{"compound": "La4ZnGaO", "space_group": "Cmcm", "method": "r2SCAN", "absorption of a small sphere in water (400 to 700 nm) [μm²/μm³]": 20, "absorption of a small sphere in water (700 to 1350 nm) [μm²/μm³]": 5.0}
{"compound": "Zn5HgS2Te4", "space_group": "P3m1", "method": "Stillinger-Weber (force field)", "elastic constant C44 [GPa]": 22.30, "Poisson's ratio (Hill average)": 0.359, "longitudinal speed of sound in a polycrystal [km/s]": 4.265, "transverse speed of sound in a polycrystal [km/s]": 2.000, "elastic Debye temperature [K]": 226.4}
{"compound": "ordered Mn2Ga0.5Al0.5", "space_group": "Cmmm", "system": "-2.4% biaxial strain in the (001) plane", "method": "r2SCAN", "density of states within about 0.2 eV of the Fermi level [states/eV per atom]": 0.952, "energy relative to the unstrained cell [meV/atom]": 20.03, "mean in-plane stress, positive in tension [GPa]": -12.61}
{"compound": "ordered Ge0.1875Si0.8125", "space_group": "P1", "system": "In replacing Ge (InGe), site 1a at 0.5 0.82 0.06, in the growth that favours it most", "method": "r²SCAN with HSE06 band edges", "formation energy with Fermi level at valence band top (charge 0) [eV]": 1.57, "formation energy with Fermi level at valence band top (charge -1) [eV]": 1.65}
{"compound": "SrCl2F2", "space_group": "C2/m", "method": "r2SCAN", "mean electron mass [m_e]": 2.50}
{"compound": "MnAlB", "space_group": "C2/m", "method": "r2SCAN", "energy of formation [eV/atom]": -0.19}
{"compound": "CaIrSn", "space_group": "P4/nmm", "system": "+1.5% biaxial strain in the (001) plane", "method": "r2SCAN", "lattice constant a [Å]": 4.491, "lattice constant c [Å]": 7.018, "density [g/cm³]": 8.237, "mean distance to the nearest neighbour [Å]": 2.833, "shortest distance from Ir to its first shell of neighbours [Å]": 2.702, "longest distance from Ir to its first shell of neighbours [Å]": 2.702}
{"compound": "CaMg3Te4", "space_group": "P4/mmm", "method": "r²SCAN+rVV10", "density [g/cm³]": 4.69, "energy above competing phases [meV/atom]": 55, "cohesive energy [eV/atom]": 3.41}